Calculated properties

formula	space group	functional	remark	result	lab value
lanthanum hafnate pyrochlore	-	r2SCAN	-	volumetric mass density 7.94 g/cm3; signed distance to the hull of all other phases (positive above) -69 meV per atom; energy of cohesion 7.54 eV atom⁻¹	density 7.84 g/cm³ (pyrochlore)
PrAsSe	P4/nmm	r2SCAN	-	volumetric mass density 6.61 g/cm3	-
Fe₆Mn₂GeAs₇	#6	r2SCAN	-	volumetric mass density 7.43 g/cm3; signed distance to the hull of all other phases (positive above) 64 meV per atom; energy of cohesion 3.78 eV atom⁻¹; D(E_F) 0.33 per eV per atom	-
Th3Mo2Os5	P-6m2	r2SCAN	-	volumetric mass density 15.94 g/cm3; signed distance to the hull of all other phases (positive above) 53 meV per atom; energy of cohesion 7.13 eV atom⁻¹; D(E_F) 0.99 per eV per atom	-
CuNa₂AsSe₂S₂	#5	r2SCAN	-	volumetric mass density 3.61 g/cm3; signed distance to the hull of all other phases (positive above) 34 meV per atom; energy of cohesion 3.13 eV atom⁻¹	-
BiZn₂Sr₂SbF₂	#99	r2SCAN	-	volumetric mass density 6.277 g/cm3; ⟨d_NN⟩ 2.633 Å; a-axis lattice constant 4.332 Å; c-axis length 9.510 Å; mean Sr-site bond distance (CN = 4) 2.523 Å	-
GaCuMgSr	#160	r2SCAN	-	volumetric mass density 4.175 g/cm3; ⟨d_NN⟩ 2.764 Å; a-axis lattice constant 4.379 Å; c-axis length 17.61 Å; mean Cu-site bond distance (CN = 6) 2.619 Å	-
Zr₅SiBi₃	#193	r2SCAN	-	volumetric mass density 9.26 g/cm3; signed distance to the hull of all other phases (positive above) 9 meV per atom; energy of cohesion 5.04 eV atom⁻¹; D(E_F) 0.46 per eV per atom	-
GaZnBa₂	#160	r2SCAN+rVV10	-	volumetric mass density 4.40 g/cm3	-
In₅Ru₄Fe	#123	PBEsol	-	volumetric mass density 10.69 g/cm3; ⟨d_NN⟩ 2.743 Å; a-axis lattice constant 3.199 Å; c-axis length 15.70 Å; mean Ru-site bond distance (CN = 8) 2.759 Å	-
amorphous tantalum titanium oxide (Ta₀.₆₂Ti₀.₃₈O₂.₃₁)	-	r2SCAN+rVV10	a learned potential made the glass	gravimetric density 6.415 g/cm3; Young modulus 93.4 GPa; mean number of nearest neighbours around a cation 5.52; average bond length 1.935 Å; formation energy -3.11 eV atom⁻¹	-
Cu₂Ba	#191	r2SCAN+rVV10	-	volumetric mass density 6.10 g/cm3; signed distance to the hull of all other phases (positive above) 42 meV per atom; energy of cohesion 3.47 eV atom⁻¹; D(E_F) 0.43 per eV per atom	-